CoPd₉Cu₂ (P4/mmm) | r²SCAN | mean atomic volume: 14.2 A^3/atom